Computed values

DFT-r2SCAN predicts that Ti3CrAl2C2 (P3m1) has a volume of the conventional unit cell (8 atoms) of 104.4 Å³.
DFT-r2SCAN predicts that Cd3AsI3 (Pm) has a unit cell volume of 266.8 Å³ and a number of atoms in the cell of 7.